DFT-r2SCAN gives LiNa3I4 [P-43m] a unit cell volume (8 atoms) of 328.6 Å³. DFT-r2SCAN predicts that NiCoLa2O5 [P-1] has a unit cell volume (Z = 2) of 229.3 Å³. r²SCAN+D3(BJ) gives S2I [C2/m] a volume of the unit cell of 327.0 Å³, a number of formula units Z of 4 and a volume per atom of 27.25 Å³. DFT-PBEsol predicts that Ge2SSe3 [C2] has a cell volume of 624.0 Å³ and a number of formula units Z of 4. GFN1-xTB (tight binding) gives CdPb4Te5 [Immm] a unit-cell volume (20 atoms) of 600.8 Å³. PET-MAD-S 1.6 (machine-learned potential) predicts that Pd2YSi2 [I4/mmm] has a unit-cell volume (Z = 2) of 169.2 Å³ and a volume per atom of 16.92 Å³. DFT-r2SCAN predicts that SnCr2Nb6 [Imm2] has a cell volume V of 303.9 Å³ and a number of atoms in the cell of 18. PBE0 predicts that Ta4AlC3 [P63/mmc] has a unit cell volume of 201.9 Å³, a number of atoms in the cell of 16 and a volume per atom of 12.62 Å³. DFT-PBEsol gives TaInSe4 [P2/c] a volume of the conventional unit cell (12 atoms) of 289.0 Å³. r²SCAN+rVV10 gives Al7As3S6 [Cmc21] a conventional cell volume (Z = 4) of 1436 Å³. DFT-PBEsol gives AlCsC2O6 [P-1] (remark: doubtful: it relaxed to a cell whose proportions differ from the given one's by over 8%) a unit cell volume (Z = 1) of 130.2 Å³. r²SCAN+rVV10 gives ThLa4 [R-3m] a unit cell volume (hexagonal axes, 15 atoms) of 524.9 Å³. DFT-r2SCAN gives RbNaFeO5P [P21/m] a unit cell volume (18 atoms) of 295.0 Å³. rigid-ion Morse (force field) gives SnGeSi2O8 [P3m1] a conventional cell volume of 247.3 Å³ and a number of formula units Z of 1. PBE+D3(BJ) gives β-CuI [P63mc] a conventional cell volume of 108.1 Å³ and a number of formula units Z of 2. PBE+D3 predicts that BiAsPI [P3m1] has a unit-cell volume (12 atoms) of 331.7 Å³ and a volume per atom of 27.64 Å³.